Simulation summary

Q: What does r2SCAN+rVV10 give for ZnScTe (No. 166)?
A: The volume of the conventional unit cell (hexagonal axes, Z = 6) is 459.5 Å³ and the volume per atom is 25.53 Å³.

Task: estimate the SevenNet-l3i5 (machine-learned potential) result for MnIn₂S₂Se₂ (No. 1).
Answer: volume of the conventional unit cell 191.5 Å³ and number of formula units Z 1

Task: estimate the DFT-r2SCAN result for Cs₅Co₉ZnAs₁₀ (No. 82).
Answer: volume of the conventional unit cell (50 atoms) 1131 Å³ and volume per atom 22.62 Å³

Task: estimate the PET-OMat-S (machine-learned potential) result for FeTaO₂Se₂ (No. 10).
Answer: volume of the conventional unit cell 100.6 Å³ and number of formula units Z 1